Compound, Space group, Theory, Result
Li2AgSn2, #141, r²SCAN, plasma energy 4.5 eV; root mean square Fermi speed 0.84 ×10⁶ m/s; coupling weighted logarithmic mean phonon energy 13 meV; coupling weighted root mean square phonon energy 19 meV; lambda times mean square phonon energy 110 meV²; phonon energy below which half of lambda lies 16 meV
Hf2Nb2Zn, #139, r²SCAN, plasma energy 5.2 eV; root mean square Fermi speed 0.42 ×10⁶ m/s; coupling weighted logarithmic mean phonon energy 14 meV; coupling weighted root mean square phonon energy 16 meV; lambda times mean square phonon energy 230 meV²; phonon energy below which half of lambda lies 16 meV
CrB-type HfAl, -, PBEsol with spin–orbit coupling, plasma energy 4.6 eV; root mean square Fermi speed 0.52 ×10⁶ m/s; states of both spins at Fermi level 0.55 per eV per atom; electron phonon coupling lambda 0.44; transport electron phonon coupling 0.53; phonon energy below which half of the transport coupling lies 12 meV
Ni3In2Sn, P6/mmm, PBEsol with spin–orbit coupling, plasma energy 4.9 eV; root mean square Fermi speed 0.47 ×10⁶ m/s; coupling weighted logarithmic mean phonon energy 15 meV; coupling weighted root mean square phonon energy 18 meV; lambda times mean square phonon energy 67 meV²; phonon energy below which half of lambda lies 17 meV